Computed values

Task: estimate the r2SCAN+D4 result for a free-standing 2D crystal of lutetium oxide bromide (LuOBr) (R-3m, rhombohedral) (1 ML).
Answer: cleavage energy Ecl 0.17 J m⁻²

Task: estimate the r2SCAN result for Co2Sn8Sr (010) (Cccm, orthorhombic) (2 Sn termination above 2 Sn and Sn).
Answer: electron work function 4.19 eV

Task: estimate the r2SCAN+rVV10 result for BiAuSe (P3m1).
Answer: bulk resistivity times mean free path along the axis where the product is largest 24.9 ×10⁻¹⁶ Ω m²

Q: What does r2SCAN give for In2SiY5 (Pbam, orthorhombic)?
A: The number of electrons in occupied 4d states per Y atom is 2.0, the band center ε_4d − EF of occupied Y states is -1.58 eV, the number of electrons in occupied 5s states per In atom is 1.2, the band center ε_5s − EF of occupied In states is -5.64 eV, the number of electrons in occupied 5p states per In atom is 2.6 and the band center ε_5p − EF of occupied In states is -1.53 eV.